First-principles data

[r2SCAN+rVV10] orthorhombic HfNiSi3 (Cmmm), (010) facet, 10.1 Å film: average DOS within approximately ±0.2 eV of the Fermi level = 0.443 states/eV per atom
[r²SCAN] RhPdZnAl (P4mm), +1.5% uniaxial strain along [110]: average DOS within approximately ±0.2 eV of the Fermi level = 0.274 states/eV per atom, average vF = 6.510 10⁵ m/s, energy difference ΔE with respect to the unstrained lattice = 2.230 meV per atom, axial stress under uniaxial loading (tensile positive) = 3.415 GPa
[HISS] monoclinic Ca2N2H (C2/c), on the lattice of Ba2N2H (remark: doubtful: the k-mesh, or the interpolation on it, may be too coarse): average DOS within approximately ±0.2 eV of the Fermi level = 0.181 states/eV per atom
[optPBE-vdW] monoclinic MnNi2 (Cm): average DOS within approximately ±0.2 eV of the Fermi level = 1.056 states/eV per atom, largest atomic spin magnetic moment = 3.081 μ_B
[WC] tetragonal Zr2TiC3 (I4/mmm): average DOS within approximately ±0.2 eV of the Fermi level = 0.138 states/eV per atom
[MS-B86bl] monoclinic In3AlN3Sb (Cm): average DOS within approximately ±0.2 eV of the Fermi level = 0.049 states/eV per atom
[HSE] hexagonal ZnAl3 (P-6m2): average DOS within approximately ±0.2 eV of the Fermi level = 0.320 states/eV per atom, average vF = 10.72 10⁵ m/s, Voigt–Reuss–Hill shear modulus = 17.42 GPa, VRH-averaged elastic modulus E = 48.49 GPa, elastic stiffness coefficient c11 = 110.9 GPa, elastic stiffness coefficient c12 = 52.61 GPa
[DFT-LDA] tetragonal ZrIr6Al (P4/mmm): average DOS within approximately ±0.2 eV of the Fermi level = 0.874 states/eV per atom
[DFT-LDA] trigonal B2Al2NP3 (P3m1), +1% uniaxial strain along [11-20]: average DOS within approximately ±0.2 eV of the Fermi level = 0.076 states/eV per atom
[HSE] monoclinic InB2NSb2 (Cm) (remark: doubtful): average DOS within approximately ±0.2 eV of the Fermi level = 0.159 states/eV per atom
[HISS] HfTaCN (Pmma): average DOS within approximately ±0.2 eV of the Fermi level = 0.163 states/eV per atom
[HSE] cubic WIrCoCu (F-43m) (remark: doubtful): average DOS within approximately ±0.2 eV of the Fermi level = 0.411 states/eV per atom, largest atomic spin magnetic moment = 1.663 μ_B
[N12] cubic CaMgCo4 (F-43m): average DOS within approximately ±0.2 eV of the Fermi level = 1.383 states/eV per atom, spin polarisation near the Fermi level = -67.67 %, largest atomic spin magnetic moment = 1.370 μ_B
[r²SCAN] tetragonal Pd4Ag2ZnGa (P4/mmm): average DOS within approximately ±0.2 eV of the Fermi level = 0.265 states/eV per atom, Voigt–Reuss–Hill shear modulus = 50.77 GPa, VRH-averaged elastic modulus E = 136.5 GPa, elastic stiffness coefficient c11 = 206.3 GPa, elastic stiffness coefficient c12 = 103.7 GPa, elastic stiffness coefficient c13 = 129.1 GPa
[LAK] tetragonal VMoFe (P4/nmm), on the lattice of VCrFe (remark: doubtful): average DOS within approximately ±0.2 eV of the Fermi level = 0.441 states/eV per atom, spin polarisation near the Fermi level = -13.70 %, largest atomic spin magnetic moment = 2.670 μ_B
[TM] rhombohedral V4W (R-3m), at 4.5 GPa: average DOS within approximately ±0.2 eV of the Fermi level = 1.403 states/eV per atom
[GGA-PBEsol] LaCdAg3Si2 (Amm2), on the lattice of LaCuAg3Si2 (remark: doubtful: the k-mesh, or the interpolation on it, may be too coarse): average DOS within approximately ±0.2 eV of the Fermi level = 0.313 states/eV per atom
[HSE] rhombohedral Bi2SbTe (R-3m), (11-20) facet, 9.2 Å film (remark: doubtful): average DOS within approximately ±0.2 eV of the Fermi level = 0.341 states/eV per atom
[WC] trigonal MnTaNb (P3m1), on the lattice of TiTaNb: average DOS within approximately ±0.2 eV of the Fermi level = 0.852 states/eV per atom, average vF = 4.088 10⁵ m/s
[GGA-PBEsol] TiTaMnIr, film, in (110) orientation,, about 9 Å thick, with Co for the outermost Ir: average DOS within approximately ±0.2 eV of the Fermi level = 0.736 states/eV per atom, spin polarisation near the Fermi level = -10.92 %
[LDA+SOC] half-Heusler MgAuSn (F-43m): average DOS within approximately ±0.2 eV of the Fermi level = 0.347 states/eV per atom, average vF = 9.423 10⁵ m/s
[vdW-DF-C09] monoclinic V2ReS6 (Cm), on the lattice of Ta2ReS6: average DOS within approximately ±0.2 eV of the Fermi level = 0.442 states/eV per atom
[MVS] hexagonal Ag3Ge (P6_3/mmc): average DOS within approximately ±0.2 eV of the Fermi level = 0.254 states/eV per atom
[r²SCAN] FePd (R-3m): average DOS within approximately ±0.2 eV of the Fermi level = 0.890 states/eV per atom, average vF = 3.866 10⁵ m/s, spin polarisation near the Fermi level = -70.17 %, largest atomic spin magnetic moment = 3.163 μ_B; vs lab value: FePd (CuAuI type, P4/mmm): ordered moment = 2.85 μB (for Fe)